Computed values

cubic Rb2SnBr6, Mössbauer hyperfine parameters of 119Sn / r²SCAN+rVV10 / isomer shift (IS) at the Sn site relative to CaSnO3 or SnO2: 1.02 mm/s / QS(Sn): 0.00 mm/s
BaSn2Bi (#63), Mössbauer hyperfine parameters of 119Sn / r²SCAN+rVV10 / isomer shift (IS) at the Sn site relative to CaSnO3 or SnO2: 2.43 mm/s / QS(Sn): -0.58 mm/s / electric field gradient (EFG) Vzz at tin nuclei: 6.73 ×10²¹ V/m² / Sn-site field-gradient asymmetry parameter: 0.50
Sc6Ag5Sn (#71), Mössbauer hyperfine parameters of 119Sn / r²SCAN / isomer shift (IS) at the Sn site relative to CaSnO3 or SnO2: 1.83 mm/s / QS(Sn): 0.14 mm/s / electric field gradient (EFG) Vzz at tin nuclei: -1.56 ×10²¹ V/m² / Sn-site field-gradient asymmetry parameter: 0.81
IrAuSn2 (P-3m1), 119Sn Mössbauer spectrum / r²SCAN / isomer shift (IS) at the Sn site relative to CaSnO3 or SnO2: 1.81 mm/s / QS(Sn): -0.79 mm/s / electric field gradient (EFG) Vzz at tin nuclei: 9.56 ×10²¹ V/m² / Sn-site field-gradient asymmetry parameter: 0.00
Rh4Zn2GaSn (#123), Mössbauer hyperfine parameters of 119Sn / r²SCAN / isomer shift (IS) at the Sn site relative to CaSnO3 or SnO2: 1.22 mm/s / QS(Sn): -0.05 mm/s / electric field gradient (EFG) Vzz at tin nuclei: 0.58 ×10²¹ V/m² / Sn-site field-gradient asymmetry parameter: 0.00
ZrSnO4 (#15), Mössbauer hyperfine parameters of 119Sn / r²SCAN / isomer shift (IS) at the Sn site relative to CaSnO3 or SnO2: 0.19 mm/s / QS(Sn): 0.75 mm/s / electric field gradient (EFG) Vzz at tin nuclei: -8.99 ×10²¹ V/m² / Sn-site field-gradient asymmetry parameter: 0.19
Y6Ag5Sn (#71), Mössbauer hyperfine parameters of 119Sn / r²SCAN / isomer shift (IS) at the Sn site relative to CaSnO3 or SnO2: 1.85 mm/s / QS(Sn): -0.17 mm/s / electric field gradient (EFG) Vzz at tin nuclei: 2.09 ×10²¹ V/m² / Sn-site field-gradient asymmetry parameter: 0.02
TlPuSn2Br8 (#2), Mössbauer hyperfine parameters of 119Sn / r²SCAN / isomer shift (IS) at the Sn site relative to CaSnO3 or SnO2: 3.98 mm/s / QS(Sn): 0.93 mm/s / electric field gradient (EFG) Vzz at tin nuclei: -11.2 ×10²¹ V/m² / Sn-site field-gradient asymmetry parameter: 0.18
SnAsI5 (#2), Mössbauer hyperfine parameters of 119Sn / r²SCAN+rVV10 / isomer shift (IS) at the Sn site relative to CaSnO3 or SnO2: 3.78 mm/s / QS(Sn): 0.35 mm/s / electric field gradient (EFG) Vzz at tin nuclei: -4.09 ×10²¹ V/m² / Sn-site field-gradient asymmetry parameter: 0.35
Pb3SnI2Br6 (#12), Mössbauer hyperfine parameters of 119Sn / r²SCAN+rVV10 / isomer shift (IS) at the Sn site relative to CaSnO3 or SnO2: 4.23 mm/s / QS(Sn): 0.22 mm/s / electric field gradient (EFG) Vzz at tin nuclei: -2.56 ×10²¹ V/m² / Sn-site field-gradient asymmetry parameter: 0.49
Ag4SnTe5 (#87), Mössbauer hyperfine parameters of 119Sn / r²SCAN+rVV10 / isomer shift (IS) at the Sn site relative to CaSnO3 or SnO2: 2.53 mm/s / QS(Sn): -0.30 mm/s / electric field gradient (EFG) Vzz at tin nuclei: 3.67 ×10²¹ V/m² / Sn-site field-gradient asymmetry parameter: 0.00
Sc4Zn3Sn (R-3m), 119Sn Mössbauer spectrum / r²SCAN / isomer shift (IS) at the Sn site relative to CaSnO3 or SnO2: 1.79 mm/s / QS(Sn): -0.10 mm/s / electric field gradient (EFG) Vzz at tin nuclei: 1.16 ×10²¹ V/m² / Sn-site field-gradient asymmetry parameter: 0.00
Nb2SnC (#12), Mössbauer hyperfine parameters of 119Sn / r²SCAN / isomer shift (IS) at the Sn site relative to CaSnO3 or SnO2: 2.03 mm/s / QS(Sn): 2.49 mm/s / electric field gradient (EFG) Vzz at tin nuclei: -29.1 ×10²¹ V/m² / Sn-site field-gradient asymmetry parameter: 0.45
Hf4Sn2CN (#164), Mössbauer hyperfine parameters of 119Sn / r²SCAN / isomer shift (IS) at the Sn site relative to CaSnO3 or SnO2: 1.96 mm/s / QS(Sn): 2.10 mm/s / electric field gradient (EFG) Vzz at tin nuclei: -25.3 ×10²¹ V/m² / Sn-site field-gradient asymmetry parameter: 0.00
Ba2ZnSnTe5 (Cmc21), 119Sn Mössbauer spectrum / r²SCAN+rVV10 / isomer shift (IS) at the Sn site relative to CaSnO3 or SnO2: 2.40 mm/s / QS(Sn): 0.10 mm/s
PbMgSn2Cl8 (P2/m), 119Sn Mössbauer spectrum / r²SCAN+rVV10 / isomer shift (IS) at the Sn site relative to CaSnO3 or SnO2: 4.40 mm/s / QS(Sn): 0.13 mm/s / electric field gradient (EFG) Vzz at tin nuclei: -1.37 ×10²¹ V/m² / Sn-site field-gradient asymmetry parameter: 0.96